vdW-DF2 run on perovskite TbScO3 finished: unit cell volume (20 atoms) = 262.6 Å³